formula; space group; system; theory; remark; result
L21 Ru2FeSi; -; -; r²SCAN with spin–orbit coupling; -; spin contribution to the magnetization 0.94 T
YPtPdIn; P6_3mc; neutral Pd self-interstitial (Pd(i)), 32-atom supercell, referenced to the pure elements; PBEsol; -; ΔEf -0.22 eV
BaSr2As4; Fdd2; electrons; HSE06 with spin–orbit coupling; -; "S at carrier concentration 1e+18 cm⁻³ and T = 300 K -451 uV/K; S at carrier concentration 1e+19 cm⁻³ and T = 300 K -257 uV/K; S at carrier concentration 1e+20 cm⁻³ and T = 300 K -96 uV/K; S at carrier concentration 1e+21 cm⁻³ and T = 300 K -42 uV/K"
Heusler NbCo2Al; -; ε_biax = +1.6% in the (001) plane, all other strains zero; PBEsol+DMFT; -; "largest long-lived d-shell local moment in the paramagnetic state 0.619 μ_B; maximum instantaneous local moment of a d shell 1.713 μ_B; quasiparticle mass renormalization 2.191"
LuSc5Se4P4; P-1; -; r2SCAN; -; average DOS within approximately ±0.4 eV of the Fermi level 0.409 states/eV per atom
MnSbSe3; Pnma; -; r²SCAN+rVV10; -; density of states at the Fermi level with spin-orbit coupling 0.23 per eV per atom
TaYO4/4H-SiC; -; -; r²SCAN with hybrid band edges; a learned potential made the glass; hole barrier height 2.48 eV
Ti2GaP; Cmcm; with the lattice vectors of Zr2GaP; BEEF-vdW; -; average DOS within approximately ±0.2 eV of the Fermi level 0.799 states/eV per atom
ScInTe3; Cmc2_1; Te vacancy (VTe), 4a (0, 0.06, 0.75); HSE06; further charges may be stable; "(2+/0) charge transition level above the VBM 0.21 eV; (2+/0) charge transition level below the CBM 0.95 eV; (0/2-) charge transition level above the VBM 1.12 eV; (0/2-) charge transition level below the CBM 0.04 eV"
CaY2Cu; P4/mmm; -; SCAN; -; computed bandgap 0.00 eV
Ta2Al3; C2/m; -; r2SCAN; -; atomic volume 16.4 A^3/atom
MnIr2Al; Fm-3m; with the lattice vectors of MnCo2Al; PET-OMat-S (machine-learned potential); -; lowest optical-branch frequency at the BZ center (negative for an imaginary mode) 213.7 cm^-1